Cu2HfS2Te [#12] by r²SCAN -> Hf-site V_zz 11.7 ×10²¹ V/m², quadrupole asymmetry parameter for hafnium 0.71, magnitude of the Hf quadrupole coupling constant 950 MHz, highest ν_NQR(Hf) 193 MHz, Te-site V_zz -10.7 ×10²¹ V/m², quadrupole asymmetry parameter for tellurium 0.77
As2FeRuSr [#119] by r²SCAN -> Ru-site V_zz 2.33 ×10²¹ V/m², quadrupole asymmetry parameter for ruthenium 0.07, magnitude of the Ru quadrupole coupling constant 25.9 MHz, highest ν_NQR(Ru) 7.76 MHz, As-site V_zz -1.94 ×10²¹ V/m², quadrupole asymmetry parameter for arsenic 0.01
Sc3CoCu2 [Cmmm] by r²SCAN -> Co-site V_zz 1.55 ×10²¹ V/m², quadrupole asymmetry parameter for cobalt 0.55, magnitude of the Co quadrupole coupling constant 15.7 MHz, highest ν_NQR(Co) 3.26 MHz, Cu-site V_zz 0.62 ×10²¹ V/m², quadrupole asymmetry parameter for copper 0.59
CrMgNi6 [#123] by r²SCAN -> Mg-site V_zz 0.12 ×10²¹ V/m², quadrupole asymmetry parameter for magnesium 0.00, magnitude of the Mg quadrupole coupling constant 0.576 MHz, highest ν_NQR(Mg) 0.173 MHz, Cr-site V_zz 0.34 ×10²¹ V/m², quadrupole asymmetry parameter for chromium 0.00
BiGaNi2Zr2 [#122] by r²SCAN -> Bi-site V_zz 8.43 ×10²¹ V/m², quadrupole asymmetry parameter for bismuth 0.00, magnitude of the Bi quadrupole coupling constant 86.0 MHz, highest ν_NQR(Bi) 14.3 MHz
CIn2PZr4 [#164] by r²SCAN -> P-site V_zz 0.98 ×10²¹ V/m², quadrupole asymmetry parameter for phosphorus 0.00
Rb2BaHg2Se4 [C2/m] by r2SCAN+rVV10 -> Rb-site V_zz 0.70 ×10²¹ V/m², quadrupole asymmetry parameter for rubidium 0.89, magnitude of the Rb quadrupole coupling constant 2.27 MHz, highest ν_NQR(Rb) 1.28 MHz, Ba-site V_zz 9.33 ×10²¹ V/m², quadrupole asymmetry parameter for barium 0.10
CaGeMn [#129] by r²SCAN -> Ca-site V_zz 0.27 ×10²¹ V/m², quadrupole asymmetry parameter for calcium 0.00, magnitude of the Ca quadrupole coupling constant 0.269 MHz, highest ν_NQR(Ca) 0.058 MHz, Mn-site V_zz 1.23 ×10²¹ V/m², quadrupole asymmetry parameter for manganese 0.00
LaPd6Sb4 [#187] by r²SCAN -> La-site V_zz -5.54 ×10²¹ V/m², quadrupole asymmetry parameter for lanthanum 0.00, magnitude of the La quadrupole coupling constant 27.6 MHz, highest ν_NQR(La) 5.91 MHz
La2Pd4AsP3 [P-4m2] by r²SCAN -> La-site V_zz -0.92 ×10²¹ V/m², quadrupole asymmetry parameter for lanthanum 0.13, magnitude of the La quadrupole coupling constant 4.60 MHz, highest ν_NQR(La) 0.983 MHz, As-site V_zz -11.8 ×10²¹ V/m², quadrupole asymmetry parameter for arsenic 0.00
Ga9Sc2Ti [#123] by r²SCAN -> Sc-site V_zz 0.50 ×10²¹ V/m², quadrupole asymmetry parameter for scandium 0.00, magnitude of the Sc quadrupole coupling constant 2.65 MHz, highest ν_NQR(Sc) 0.567 MHz, Ti-site V_zz -0.97 ×10²¹ V/m², quadrupole asymmetry parameter for titanium 0.00
Ag2F6Hg [#2] by r2SCAN+rVV10 -> Ag-site V_zz -11.4 ×10²¹ V/m², quadrupole asymmetry parameter for silver 0.03
OPb2Zr6 [#128] by r²SCAN -> Pb-site V_zz -16.3 ×10²¹ V/m², quadrupole asymmetry parameter for lead 0.53, O-site V_zz 2.10 ×10²¹ V/m², quadrupole asymmetry parameter for oxygen 0.00, magnitude of the O quadrupole coupling constant 1.30 MHz, highest ν_NQR(O) 0.390 MHz
glaserite-type LuO8P2Rb3 by r²SCAN -> Lu-site V_zz 6.65 ×10²¹ V/m², quadrupole asymmetry parameter for lutetium 0.00, magnitude of the Lu quadrupole coupling constant 561 MHz, highest ν_NQR(Lu) 120 MHz, P-site V_zz -2.43 ×10²¹ V/m², quadrupole asymmetry parameter for phosphorus 0.00
Au4Sc2Si4Y [#71] by r²SCAN -> Y-site V_zz 2.22 ×10²¹ V/m², quadrupole asymmetry parameter for yttrium 0.74, Sc-site V_zz 0.87 ×10²¹ V/m², quadrupole asymmetry parameter for scandium 0.71, magnitude of the Sc quadrupole coupling constant 4.60 MHz, highest ν_NQR(Sc) 0.934 MHz
Mo3W [#123] by r²SCAN -> W-site V_zz -1.63 ×10²¹ V/m², quadrupole asymmetry parameter for tungsten 0.00